{"formula": "Cs2LiAlBr6", "sg": "Fm-3m", "xc": "r2SCAN+rVV10", "magnetization M [μ_B/atom]": 0.0}
{"formula": "SrInSn", "sg": "P63/mmc", "xc": "r2SCAN", "magnetization M [μ_B/atom]": 0.0}
{"formula": "Gd2NbPt5Se", "sg": "P4/nmm", "xc": "r2SCAN", "magnetization M [μ_B/atom]": 0.0}
{"formula": "Ca5P8", "sg": "C2/m", "xc": "r2SCAN", "magnetization M [μ_B/atom]": 0.0}
{"formula": "MgCuO2", "sg": "P-4m2", "xc": "SCAN", "magnetization M [μ_B/atom]": 0.3}
{"formula": "Mg6MnO8", "sg": "Fm-3m", "xc": "r2SCAN+U", "magnetization M [μ_B/atom]": 0.0}
{"formula": "LuNiGa", "sg": "Imm2", "xc": "r2SCAN", "magnetization M [μ_B/atom]": 0.0}
{"formula": "ordered Cs1.5Li1.5Sb", "sg": "R-3m", "xc": "r2SCAN", "magnetization M [μ_B/atom]": 0.0}
{"formula": "SrZnGeO4", "sg": "I-4", "xc": "PBEsol", "magnetization M [μ_B/atom]": 0.0}
{"formula": "Li2(N3)Cl", "sg": "Pmn21", "xc": "PBE", "magnetization M [μ_B/atom]": 0.0}
{"formula": "AgAuCl2", "sg": "Pccm", "xc": "vdW-DF-cx", "magnetization M [μ_B/atom]": 0.0}
{"formula": "Li2Ag2In", "sg": "P41212", "xc": "r2SCAN", "magnetization M [μ_B/atom]": 0.0}
{"formula": "Ti3Cu4", "sg": "I4/mmm", "xc": "PBE", "magnetization M [μ_B/atom]": 0.0}
{"formula": "cubic perovskite NaMoO3", "xc": "r2SCAN", "remark": "the magnetic order is undecided", "magnetization M [μ_B/atom]": 0.0}
{"formula": "antimony arsenide", "sg": "P213", "xc": "r2SCAN", "magnetization M [μ_B/atom]": 0.0}
{"formula": "KCuCdTe2", "sg": "I-4m2", "xc": "r2SCAN+rVV10", "magnetization M [μ_B/atom]": 0.0}